Calculated properties

Compound  Symmetry  Functional  Result
Li2Cu2PuS4  C2/m, #12  r²SCAN  cohesive energy 4.08 eV/atom; density 5.10 g/cm³; formation energy with spin-orbit coupling -1.198 eV/atom
Na2UTi2S6  C2/m, #12  r²SCAN  cohesive energy 4.80 eV/atom; density 4.00 g/cm³; formation energy with spin-orbit coupling -1.645 eV/atom
LiPu2Nb3N6  C2/m, #12  r²SCAN  cohesive energy 6.04 eV/atom; density 9.92 g/cm³; formation energy with spin-orbit coupling -1.372 eV/atom
MgBeC4  Cmmm, #65  AFQMC  cohesive energy 5.391 eV/atom
CeTe3  Cmcm  r2SCAN+rVV10  cohesive energy 4.11 eV/atom; density 6.93 g/cm³; formation energy with spin-orbit coupling -1.146 eV/atom
CsKEu2I6  Amm2, #38  r2SCAN+rVV10  cohesive energy 3.30 eV/atom; density 4.34 g/cm³; formation energy with spin-orbit coupling -1.761 eV/atom
Li3CrPu3S8  R-3m  r²SCAN  cohesive energy 4.46 eV/atom; density 5.49 g/cm³; formation energy with spin-orbit coupling -1.691 eV/atom
CeGdSe3  Pnma, #62  r2SCAN+rVV10  cohesive energy 5.55 eV/atom; density 6.82 g/cm³
Sb2TeSeBr2  Pm, #6  AFQMC  cohesive energy 2.643 eV/atom